DFT results

tetragonal RbLiS in P4/nmm, tetragonal by r2SCAN -> cell volume 140.9 Å³, number of atoms in the cell 6
ZnB2CGe in Pmn21 by PET-OMat-S (machine-learned potential) -> cell volume (Z = 2) 126.5 Å³
LiTi4S8 in F-43m by r2SCAN -> cell volume 1002 Å³, number of atoms in the cell 52
monoclinic Fr5NaBr6 in C2/m, monoclinic by r²SCAN+rVV10 -> cell volume 1082 Å³, number of formula units Z 2
hexagonal TbCd3 in P6_3/mmc, hexagonal by r2SCAN -> cell volume 185.6 Å³, number of atoms in the cell 8, volume per atom 23.20 Å³
monoclinic GaAl5P5As in Cm, monoclinic by r²SCAN+D3(BJ) -> cell volume 494.9 Å³, number of atoms in the cell 24
orthorhombic Al3P2As in C222, orthorhombic by PBE+D3 -> cell volume (24 atoms) 513.7 Å³
rhombohedral Na4BaSb2 in R-3m, rhombohedral by AM05 -> cell volume (hexagonal axes) 658.5 Å³, number of formula units Z 3, volume per atom 31.36 Å³
Be7Si11C4N14 in Pmc21 by HSE06 -> cell volume 630.7 Å³, number of atoms in the cell 72, volume per atom 8.760 Å³
orthorhombic WMo3Se8 in Imm2, orthorhombic by rev-vdW-DF2 -> cell volume 492.7 Å³, number of formula units Z 2
cubic KBaTi2O6 in Fm-3m, cubic by HSE06 -> cell volume 493.4 Å³, number of formula units Z 4
zincblende GaN by PBEsol -> cell volume (Z = 4) 90.92 Å³, volume per atom 11.37 Å³